Calculated properties

Q: What does BEEF-vdW give for trigonal BiAg4Au5 (P3m1)?
A: The unit-cell volume (Z = 1) is 226.2 Å³.

Q: What does HSE06 hybrid DFT give for monoclinic Cd3MgSe4 (C2/m)?
A: The cell volume is 358.1 Å³ and the number of formula units Z is 2.

Task: estimate the r2SCAN meta-GGA result for orthorhombic Ti2Cu3TlSe5 (Cmcm).
Answer: cell volume V 887.0 Å³ and number of atoms in the cell 44

Q: What does GGA-PBEsol give for orthorhombic Al4TeSeP2 (Fmm2)?
A: The unit cell volume is 664.7 Å³, the number of formula units Z is 4 and the volume per atom is 20.77 Å³.

Q: What does SevenNet-l3i5 (machine-learned potential) give for tetragonal ordered Hf0.5Ti1.5Pd (P4mm)?
A: The cell volume (6 atoms) is 102.1 Å³.

Task: estimate the PET-OMAD-S (machine-learned potential) result for orthorhombic SnPb2S3 (Pmmn).
Answer: unit cell volume (Z = 2) 301.5 Å³

Q: What does GGA-PBE give for orthorhombic SnSi3C4 (Amm2)?
A: The cell volume V is 189.8 Å³, the number of formula units Z is 2 and the volume per atom is 11.86 Å³.

Task: estimate the GGA-PBEsol result for delafossite CoPtO2.
Answer: conventional cell volume (hexagonal axes, 12 atoms) 121.0 Å³

Task: estimate the r2SCAN meta-GGA result for NaBa2Sr2SiS4 (P-42m).
Answer: unit cell volume 1184 Å³ and number of atoms in the cell 40

Task: estimate the EAM (force field) result for orthorhombic MoW2 (Fmmm).
Answer: cell volume V (12 atoms) 190.1 Å³

Q: What does r2SCAN meta-GGA give for orthorhombic Bi2NbO6 (Pbca)?
A: The unit cell volume is 491.7 Å³ and the number of atoms in the cell is 36.

Task: estimate the GGA-PBEsol result for Zr2V2W3 (R-3m).
Answer: unit cell volume (hexagonal axes) 341.0 Å³ and number of formula units Z 3

Q: What does r²SCAN+SOC give for tetragonal Cu8Au (I4/mmm)?
A: The unit cell volume (Z = 2) is 218.5 Å³.

Task: estimate the r²SCAN+rVV10 result for triclinic HfCO4 (P-1).
Answer: cell volume (72 atoms) 895.7 Å³

Q: What does r²SCAN-L give for tetragonal Ga2Ag2Ba (I4/mmm)?
A: The cell volume V is 237.6 Å³ and the number of atoms in the cell is 10.

Q: What does HSE06 hybrid DFT give for Y4Cu4O4SeS3 (I4mm)?
A: The unit cell volume (Z = 2) is 498.2 Å³.